Computed values

* Na2AlInSi4O12 (C2): MACE-MPA-0 (machine-learned potential) volume of the conventional unit cell 450.2 Å³, number of atoms in the cell 40
* GaGeSb (P-3m1): r2SCAN volume of the conventional unit cell (6 atoms) 162.0 Å³
* NbSnS4 (P2/m): r²SCAN+D3(BJ) volume of the conventional unit cell (Z = 1) 130.8 Å³
* SnSiO4 (P63mc): MS2 volume of the conventional unit cell 267.9 Å³, number of formula units Z 2, volume per atom 22.32 Å³
* Ir3WO8 (Immm): HSE12 volume of the conventional unit cell 258.0 Å³, number of formula units Z 2
* Au5Zn (P4/mmm): r2SCAN volume of the conventional unit cell 101.5 Å³, number of atoms in the cell 6
* ordered In0.75Al0.25N (Pmn21): r2SCAN volume of the conventional unit cell (16 atoms) 225.4 Å³
* Ca4PS2Cl (I4/mmm): PBEsol volume of the conventional unit cell 369.6 Å³, number of formula units Z 2, volume per atom 23.10 Å³
* SrAg2Al2 (P4/nmm): PET-MAD-S 1.6 (machine-learned potential) volume of the conventional unit cell 220.6 Å³, number of atoms in the cell 10
* NiPdSi4 (P4/mmm): LDA volume of the conventional unit cell (Z = 1) 85.02 Å³
* B2 nickel monoaluminide (Pm-3m): r2SCAN volume of the conventional unit cell 23.40 Å³, number of atoms in the cell 2, volume per atom 11.70 Å³
* ZrFe2Ga (Fm-3m): r2SCAN volume of the conventional unit cell (Z = 4) 238.1 Å³
* TiNbAlC (P-6m2): SevenNet-0 (machine-learned potential) volume of the conventional unit cell (16 atoms) 230.0 Å³
* CuVO4 (Imma): r²SCAN+U+rVV10 volume of the conventional unit cell (24 atoms) 255.1 Å³
* fcc Ir (Fm-3m): LDA volume of the conventional unit cell (4 atoms) 55.89 Å³
* IrB (iridium monoboride) (P63/mmc): HSE06 volume of the conventional unit cell (Z = 2) 41.17 Å³, volume per atom 10.29 Å³